{"formula": "PbMgO3", "sg": "R3c", "xc": "r2SCAN meta-GGA", "isochoric specific heat at 298 K [J/(g K)]": 0.351}
{"formula": "trigonal HfZrPtTe₆", "sg": "P3m1", "xc": "r2SCAN+D3(BJ)", "formation energy [eV/atom]": -0.8}
{"formula": "wurtzite CdSe", "xc": "r2SCAN meta-GGA", "Frohlich coupling (hole)": 1.1, "Frohlich coupling (electron)": 0.39}
{"formula": "Ga8SbAs7", "sg": "F-43m", "case": "Ga 2p core level, reference: gallium, in space group 64", "xc": "r2SCAN meta-GGA", "binding energy from the valence band top [eV]": 1116.76, "binding energy shift [eV]": 0.36, "initial state part of the shift [eV]": -0.19, "screening part of the shift [eV]": 0.55}
{"formula": "VMnRuPt", "sg": "Pmmm", "xc": "r2SCAN meta-GGA", "magnetic moment [μB/atom]": 0.8}
{"formula": "Ca₂SiO₄(100)/CuGaTe₂(110) interface", "xc": "r2SCAN+rVV10", "work of separation [J/m²]": 0.47, "shortest distance across [Å]": 1.93, "interface dipole [eV]": -1.76}
{"formula": "tetragonal Ti₃CuZn₂", "sg": "P4/mmm", "xc": "r2SCAN meta-GGA", "colour CIELAB (L*)": 75, "colour CIELAB (a*)": 2, "colour CIELAB (b*)": -2, "colour CIELAB (C*)": 3}
{"formula": "tetragonal ScGa₂Ge", "sg": "P4/mmm", "xc": "r2SCAN meta-GGA", "interband ε2 (3 eV)": 14, "interband ε2 (5 eV)": 8.6}
{"formula": "antiperovskite Li₃HTe", "case": "temperature: 900, bands: hse06, carriers: holes, doping: 19", "xc": "r2SCAN's bands fitted to HSE06's (with spin-orbit coupling)", "band gap of the bands used, in HSE06 with spin-orbit coupling [eV]": 3.62}
{"formula": "CuInZrSe3", "sg": "P21/m", "xc": "r2SCAN meta-GGA", "nearest neighbours (Cu–Se) [Å]": 2.43, "nearest neighbours (Zr–Se) [Å]": 2.63, "nearest neighbours (In–Se) [Å]": 3.23}
{"formula": "monoclinic Ca₂AlMoO₅", "sg": "Cc", "xc": "HSE06 hybrid DFT", "computed least direct gap [eV]": 2.79}
{"formula": "tetragonal Sc₂Au₂CuZnAl₂", "sg": "P4̄m2", "xc": "DFT (PBEsol)", "bulk modulus [GPa]": 120}
{"formula": "gamma-Na2B4O7", "sg": "P-1", "case": "B and Na on each other's sites, charge: 0", "xc": "r2SCAN meta-GGA", "remark": "ends as another defect, in which an exchanged atom lies far from the site that it was given", "energy to exchange two nearby atoms [eV]": 3.15}
{"formula": "C2H8Cl2N4NiS2", "sg": "Cc", "xc": "r2SCAN+rVV10", "electrons per atom (filled shells, Ni 3d)": 8.4, "band centre from the valence band top (filled shells, Ni 3d) [eV]": -2.31, "electrons per atom (filled shells, C 2p)": 1.9, "band centre from the valence band top (filled shells, C 2p) [eV]": -6.52, "electrons per atom (filled shells, N 2p)": 4.1, "band centre from the valence band top (filled shells, N 2p) [eV]": -6.31}
{"formula": "double perovskite Ba₂ZnMoO₆", "case": "N-for-O substitution", "xc": "r2SCAN with HSE06 band edges", "zero phonon line (electron capture at charge 0) [eV]": 2.18, "relaxation energy (electron capture at charge 0) [eV]": 1.33, "mean phonon energy (electron capture at charge 0) [meV]": 54, "lower bound on the Huang Rhys factor (electron capture at charge 0)": 24.9, "classical barrier to nonradiative capture (electron capture at charge 0) [eV]": 0.13, "emission peak if radiative (electron capture at charge 0) [eV]": 0.84}
{"formula": "monoclinic PbAuF₅", "sg": "C2/c", "xc": "r2SCAN+rVV10", "electron effective mass [m_e]": 1.40}
{"formula": "tetragonal Sr₁₀Cu₅W₄MoO₃₀", "sg": "I4/m", "xc": "r2SCAN meta-GGA", "computed band gap with spin-orbit coupling [eV]": 0.89}
{"formula": "RbInS2", "sg": "I4/mcm", "xc": "r2SCAN+rVV10", "distance to the next valence band [eV]": 0.00}
{"formula": "orthorhombic Sc₂CuB₆", "sg": "Pbam", "xc": "r2SCAN meta-GGA", "formation energy [eV/atom]": -0.6}
{"formula": "triclinic AlHfBO₅", "sg": "P1̄", "xc": "r2SCAN meta-GGA", "formation energy [eV/atom]": -3.2}
{"formula": "triclinic Pd(AsF₆)₂", "sg": "P1̄", "xc": "r2SCAN+rVV10 shifted to the HSE06 gap", "onset of direct absorption at 1 per μm [eV]": 4.35, "computed onset above band gap [eV]": 0.05, "onset of direct absorption at 10 per μm [eV]": 5.70, "direct absorption at 589 nm [per μm]": 0.00, "efficiency of an ideal solar cell 0.5 μm thick by direct absorption [%]": 0.0}
{"formula": "monoclinic K₂Cu₃As₄O₁₂", "sg": "C2/m", "xc": "r2SCAN meta-GGA", "elastic constant (C44) [GPa]": 28.1, "elastic constant (C55) [GPa]": 14.7, "elastic constant (C66) [GPa]": 33.7, "elastic constant (C15) [GPa]": -1.8, "elastic constant (C25) [GPa]": 4.3, "elastic constant (C35) [GPa]": 5.4}
{"formula": "orthorhombic Y₂FeGe₄", "sg": "Amm2", "xc": "r2SCAN meta-GGA", "states at the Fermi level [per eV per atom]": 0.39}
{"formula": "tetragonal Sc₃Zn₂Ga", "sg": "P4/mmm", "xc": "r2SCAN meta-GGA", "absorption of a small sphere in water (400 to 700 nm) [μm²/μm³]": 15, "absorption of a small sphere in water (700 to 1350 nm) [μm²/μm³]": 3.9}
{"formula": "ScGeTaO6", "sg": "P42nm", "xc": "r2SCAN meta-GGA", "rms displacement at 298 K (O, c) [Å]": 0.065, "rms displacement at 298 K (O, perpendicular to c) [Å]": 0.073}
{"formula": "trigonal Cs₃KOs₂O₈", "sg": "P3̄m1", "case": "189Os Mössbauer spectrum", "xc": "r2SCAN meta-GGA", "isomer shift against a source of ¹⁸⁹Ir (Os) [mm/s]": -1.52}
{"formula": "rhombohedral Ba₆Ni₅O₁₅", "sg": "R32", "xc": "HSEsol", "largest spin moment on one atom [μB]": 1.717}
{"formula": "tetragonal AgZn₂AlO₄", "sg": "I4̄2m", "xc": "HSE06 hybrid DFT", "computed least direct gap [eV]": 2.38, "computed band gap with spin-orbit coupling [eV]": 1.86, "density [g/cm³]": 5.59, "energy above competing phases [meV/atom]": 87}
{"formula": "rhombohedral Cs₂TlGa₃F₁₂", "sg": "R3̄m", "xc": "r2SCAN meta-GGA", "field gradient Vzz (Ga) [×10²¹ V/m²]": -9.44, "field gradient's asymmetry (Ga)": 0.03, "quadrupole coupling size (Ga) [MHz]": 39.0, "highest NQR line (Ga) [MHz]": 19.5}
{"formula": "a-Ge₂₁Te₅₂Se₂₇", "xc": "r2SCAN+rVV10", "remark": "a learned potential made the glass", "density [g/cm³]": 5.038, "Young's modulus [GPa]": 18.782, "mean coordination": 2.500, "mean bond length [Å]": 2.581, "formation energy [eV/atom]": -0.025}
{"formula": "monoclinic Ta₆W₃Re", "sg": "P2₁/m", "case": "(102̄) surface", "xc": "the study of adsorption in HSE06+D4 (starting from r2SCAN's structures)", "adsorption energy of O by HSE06+D4 [eV]": -2.64}
{"formula": "monoclinic Zn₂(SeO₄)(TeO₃)", "sg": "P2₁", "xc": "r2SCAN meta-GGA", "electron Frohlich coupling": 4.14, "electron polaron binding [meV]": 187, "electron polaron mass [m_e]": 3.6, "mean longitudinal polar phonon [meV]": 42}